Computed values

In2Ag2Ba [Pnma, orthorhombic], (010) surface | r²SCAN | work function φ 3.44 eV
Ti2HfTe6 [P-31m, trigonal], freestanding sheet, 1-layer | r2SCAN+D3(BJ) (remark: doubtful) | work function φ 4.88 eV
Al6Fe10B [P-31m, trigonal], (11-21) surface | r²SCAN | work function φ 4.09 eV
Ag7Cu3 [P4mm], (110) surface, 8.0 Å film | PBEsol | work function φ 4.47 eV
InP3 [R-3m], (01-12) surface, ending in In over P | r²SCAN | work function φ 4.02 eV
Pd4W [I4/m, tetragonal], (001) surface, 7.6 Å slab | PBEsol | work function φ 5.00 eV
AgPd4Mn [P4/mmm, tetragonal], (113) surface | PBEsol | work function φ 4.97 eV
Hf5Ge3 [P6_3/mcm, hexagonal], (0001) surface | PBEsol | work function φ 3.57 eV
ordered CrAs0.5P0.5 [Pmmn, orthorhombic], (101) surface | r²SCAN | work function φ 5.36 eV
Hf2Sc3Si4 [P4_12_12, tetragonal], (001) surface, Sc-terminated, with Si beneath | r²SCAN | work function φ 4.14 eV
lithium monoboride (LiB) [R-3m, rhombohedral], (0001) surface | r2SCAN+D4 | work function φ 2.22 eV
Nb4B3C2 [Cmcm], (010) surface | r²SCAN | work function φ 3.15 eV
MAX-phase GaTi2C, (10-10) surface | r²SCAN | work function φ 3.96 eV
ordered ZnSn0.5Ge0.5P2 [I-4, tetragonal], (101) surface, Zn-terminated, with P beneath | r²SCAN | work function φ 5.05 eV
ZrCuGa2 [P4/mmm], (001) surface, ending in 2 Ga over ZrCu | r²SCAN | work function φ 4.65 eV
MoTi [Pmmn, orthorhombic], (010) surface, 14.1 Å slab | HSE06 | work function φ 3.35 eV
GaZnRh4Fe2 [P4/mmm, tetragonal], (101) surface, terminated by 2 Rh, with 2 Fe beneath | r²SCAN | work function φ 4.32 eV
MoTa2N3 [Pmc2_1, orthorhombic], (010) surface, 8.9 Å slab | PBEsol | work function φ 4.82 eV
MgPtAgGa [F-43m], (110) surface, 6.7 Å film | r²SCAN | work function φ 4.34 eV
WCrN2 [Amm2, orthorhombic], (100) surface, terminated by half a layer of N, with W beneath | r²SCAN | work function φ 6.14 eV
ZnAg4Ca5 [P4/mmm, tetragonal], (101) surface, 10.7 Å slab | HSEsol | work function φ 3.22 eV
BaAs3 [C2/m, monoclinic], (001) surface, Ba-terminated, with As beneath | r2SCAN+rVV10 | work function φ 2.20 eV
BiGa4As3 [Amm2, orthorhombic], (011) surface, terminated by half a layer of Ga, with Ga and 2 As beneath | r2SCAN+rVV10 | work function φ 4.13 eV
LaRu3B2 [P6/mmm], (11-21) surface, ending in LaRu2B2 over Ru | r²SCAN | work function φ 3.26 eV